| formula | symmetry | theory | unit cell volume (8 atoms) [Å³] | volume per atom [Å³] |
|---|---|---|---|---|
| lutetium chloride | P6_3/mmc | HSE06+D3 | 241.6 | 30.20 |